DFT results

At the GGA-PBE level, Zn3HgS4 (P3m1) (+0.75% biaxial strain in the (0001) plane) (remark: doubtful) shows a static εr of 11.9.
According to r²SCAN, BN (F-43m) (+1.2% uniaxial strain along [110]) has a static εr of 7.0. Measurements on unstrained BN (cubic, F-43m) find a static permittivity of 7.1 (300 K, IR reflectivity).
According to r2SCAN+rVV10, Pt2KS3 (R-3m) has a static εr of 10.2.
At the r²SCAN level, PtNa2Se2 (Cmc2_1) shows a static εr of 11.9.
At the GGA-PBEsol level, ScAlAs2 (P-4m2) (remark: doubtful) shows a static εr of 13.2.